According to r2SCAN, MgZrCo2 (space group P4/mmm) has an interband ε2 (3 eV) of 15 and an interband ε2 (5 eV) of 10.
According to r2SCAN, Ba2 Cu1 Si1 (space group Amm2, orthorhombic) has an interband ε2 (0.5 eV) of 8.9, an interband ε2 (0.75 eV) of 9.7, an interband ε2 (1 eV) of 11, an interband ε2 (1.25 eV) of 11, an interband ε2 (1.5 eV) of 10 and an interband ε2 (2 eV) of 15.
At the r2SCAN level, Co3 Mg1 Sc4 (space group P4/mmm, tetragonal) shows an interband ε2 (3 eV) of 14 and an interband ε2 (5 eV) of 8.6.
At the r2SCAN level, Pd1 Rh3 V2 (space group Cmmm, orthorhombic) shows an interband ε2 (0.5 eV) of 80, an interband ε2 (0.75 eV) of 75, an interband ε2 (1 eV) of 69, an interband ε2 (1.25 eV) of 68, an interband ε2 (1.5 eV) of 60 and an interband ε2 (2 eV) of 44.
At the r2SCAN level, Ga3 Pd9 Sr1 (space group C2/m, monoclinic) shows an interband ε2 (3 eV) of 11 and an interband ε2 (5 eV) of 4.9.
At the r2SCAN level, La1 Pd1 (space group Cmcm, orthorhombic) shows an interband ε2 (0.5 eV) of 31, an interband ε2 (0.75 eV) of 22, an interband ε2 (1 eV) of 16, an interband ε2 (1.25 eV) of 14, an interband ε2 (1.5 eV) of 16 and an interband ε2 (2 eV) of 15.
At the r2SCAN level, Ag1 Au2 Zn4 (space group P2_1/m, monoclinic) shows an interband ε2 (3 eV) of 8.0 and an interband ε2 (5 eV) of 3.9.
According to r2SCAN, Pd2 Sb1 Sn4 (space group R-3m, rhombohedral) has an interband ε2 (0.5 eV) of 101, an interband ε2 (0.75 eV) of 62, an interband ε2 (1 eV) of 40, an interband ε2 (1.25 eV) of 35, an interband ε2 (1.5 eV) of 29 and an interband ε2 (2 eV) of 20.